| formula | symmetry | method | result |
|---|---|---|---|
| ordered Hf<sub>0.5</sub>Ti<sub>0.5</sub>Ge | P4/mmm | PET-OMat-S (machine-learned potential) | conventional cell volume 75.71 Å³; number of atoms in the cell 4; volume per atom 18.93 Å³ |
| Mg<sub>2</sub>AuInSe<sub>4</sub> | I-42m | r2SCAN+rVV10 | unit cell volume (Z = 2) 424.6 Å³ |